Calculated properties

compound	symmetry	method	result
Co6NiPd	C2/m	r²SCAN	PDOS(E$_{F}$) of cobalt 3d orbitals per eV per atom of Co 0.58; PDOS(E$_{F}$) of nickel 3d orbitals per eV per atom of Ni 0.46; PDOS(E$_{F}$) of palladium 4d orbitals per eV per atom of Pd 0.21
tetragonal CoRh$_{2}$Ga$_{3}$	P4/mmm, No. 123	r²SCAN	PDOS(E$_{F}$) of cobalt 3d orbitals per eV per atom of Co 0.52; PDOS(E$_{F}$) of rhodium 4d orbitals per eV per atom of Rh 0.28; PDOS(E$_{F}$) of gallium 4s orbitals per eV per atom of Ga 0.031; PDOS(E$_{F}$) of gallium 4p orbitals per eV per atom of Ga 0.13
orthorhombic La$_{2}$Ag$_{3}$Ga	Imm2, No. 44	r²SCAN	PDOS(E$_{F}$) of lanthanum 5d orbitals per eV per atom of La 0.98; PDOS(E$_{F}$) of lanthanum 4f orbitals per eV per atom of La 0.12; PDOS(E$_{F}$) of silver 4d orbitals per eV per atom of Ag 0.049; PDOS(E$_{F}$) of gallium 4s orbitals per eV per atom of Ga 0.026; PDOS(E$_{F}$) of gallium 4p orbitals per eV per atom of Ga 0.70
trigonal Sc$_{2}$Mg	P$\bar{3}$m1, No. 164	r²SCAN	PDOS(E$_{F}$) of scandium 3d orbitals per eV per atom of Sc 0.66
orthorhombic La$_{2}$Pd$_{3}$Zn$_{2}$	Cmcm, No. 63	r²SCAN	PDOS(E$_{F}$) of lanthanum 5d orbitals per eV per atom of La 0.89; PDOS(E$_{F}$) of lanthanum 4f orbitals per eV per atom of La 0.10; PDOS(E$_{F}$) of palladium 4d orbitals per eV per atom of Pd 0.14; PDOS(E$_{F}$) of zinc 3d orbitals per eV per atom of Zn 0.007
tetragonal NiPdAl$_{2}$	P4/mmm, No. 123	r²SCAN	PDOS(E$_{F}$) of nickel 3d orbitals per eV per atom of Ni 0.51; PDOS(E$_{F}$) of palladium 4d orbitals per eV per atom of Pd 0.18; PDOS(E$_{F}$) of aluminum 3p orbitals per eV per atom of Al 0.26
orthorhombic Ce$_{3}$Pd$_{4}$Si$_{4}$	Immm, No. 71	r²SCAN	PDOS(E$_{F}$) of cerium 5d orbitals per eV per atom of Ce 0.80; PDOS(E$_{F}$) of cerium 4f orbitals per eV per atom of Ce 1.26; PDOS(E$_{F}$) of palladium 4d orbitals per eV per atom of Pd 0.27; PDOS(E$_{F}$) of silicon 3p orbitals per eV per atom of Si 0.50
VNi4Al3	P4/mmm	r²SCAN	PDOS(E$_{F}$) of vanadium 3d orbitals per eV per atom of V 1.31; PDOS(E$_{F}$) of nickel 3d orbitals per eV per atom of Ni 0.50; PDOS(E$_{F}$) of aluminum 3p orbitals per eV per atom of Al 0.19
monoclinic ScCr$_{2}$Te$_{4}$	C2/m, No. 12	r2SCAN+rVV10	PDOS(E$_{F}$) of scandium 3d orbitals per eV per atom of Sc 0.63; PDOS(E$_{F}$) of chromium 3d orbitals per eV per atom of Cr 0.52; PDOS(E$_{F}$) of tellurium 5s orbitals per eV per atom of Te 0.021; PDOS(E$_{F}$) of tellurium 5p orbitals per eV per atom of Te 0.16
tetragonal FeCo$_{4}$Ir	P4/mmm, No. 123	r²SCAN	PDOS(E$_{F}$) of iron 3d orbitals per eV per atom of Fe 0.30; PDOS(E$_{F}$) of cobalt 3d orbitals per eV per atom of Co 0.67; PDOS(E$_{F}$) of iridium 5d orbitals per eV per atom of Ir 0.50
rhombohedral Zr$_{2}$CTe	R3m, No. 160	r²SCAN	PDOS(E$_{F}$) of zirconium 4d orbitals per eV per atom of Zr 0.29; PDOS(E$_{F}$) of carbon 2p orbitals per eV per atom of C 0.044; PDOS(E$_{F}$) of tellurium 5s orbitals per eV per atom of Te 0.007; PDOS(E$_{F}$) of tellurium 5p orbitals per eV per atom of Te 0.028
tetragonal ZnGa$_{8}$Al$_{2}$	P4/mmm, No. 123	r²SCAN	PDOS(E$_{F}$) of zinc 3d orbitals per eV per atom of Zn 0.014; PDOS(E$_{F}$) of gallium 4s orbitals per eV per atom of Ga 0.11; PDOS(E$_{F}$) of gallium 4p orbitals per eV per atom of Ga 0.28; PDOS(E$_{F}$) of aluminum 3p orbitals per eV per atom of Al 0.21
tetragonal Sc$_{2}$PtAlS	P4/nmm, No. 129	r²SCAN	PDOS(E$_{F}$) of scandium 3d orbitals per eV per atom of Sc 0.78; PDOS(E$_{F}$) of platinum 5d orbitals per eV per atom of Pt 0.31; PDOS(E$_{F}$) of aluminum 3p orbitals per eV per atom of Al 0.41; PDOS(E$_{F}$) of sulfur 3p orbitals per eV per atom of S 0.049
cubic Cu$_{3}$Ti$_{4}$O$_{12}$	Im$\bar{3}$, No. 204	r²SCAN	PDOS(E$_{F}$) of copper 3d orbitals per eV per atom of Cu 0.52; PDOS(E$_{F}$) of titanium 3d orbitals per eV per atom of Ti 0.20; PDOS(E$_{F}$) of oxygen 2p orbitals per eV per atom of O 0.17
monoclinic FeNiPt	C2, No. 5	r²SCAN	PDOS(E$_{F}$) of iron 3d orbitals per eV per atom of Fe 0.51; PDOS(E$_{F}$) of nickel 3d orbitals per eV per atom of Ni 0.73; PDOS(E$_{F}$) of platinum 5d orbitals per eV per atom of Pt 0.31
orthorhombic Ni$_{2}$PdNpO$_{8}$	Cmmm, No. 65	r2SCAN+U	PDOS(E$_{F}$) of nickel 3d orbitals per eV per atom of Ni 0.17; PDOS(E$_{F}$) of palladium 4d orbitals per eV per atom of Pd 0.088; PDOS(E$_{F}$) of neptunium 6d orbitals per eV per atom of Np 0.008; PDOS(E$_{F}$) of neptunium 5f orbitals per eV per atom of Np 0.13; PDOS(E$_{F}$) of oxygen 2p orbitals per eV per atom of O 0.15